Calculated properties

Formula; Space group; Functional; Remark; Electrons' part of the Pockels coefficient (r63) [pm/V]; Electrons' part of the Pockels coefficient (r41) [pm/V]
AgGa5Se4S4; P-42m; r2SCAN meta-GGA; signs depend on the cell's orientation; -2.22; -2.24